Simulation summary

Zr2SnGeO8 in I-42m by rigid-ion Morse (force field) => unit-cell volume 262.9 Å³, number of formula units Z 2
Y6SiSe3S2 in C2/m by PBEsol => unit-cell volume (24 atoms) 536.0 Å³, volume per atom 22.33 Å³
Al₂SbAs in P4̄m2, tetragonal by r²SCAN => unit-cell volume 104.2 Å³, number of formula units Z 1, volume per atom 26.05 Å³
Hf2CoIrSb2 in Pm by r²SCAN => unit-cell volume (24 atoms) 470.6 Å³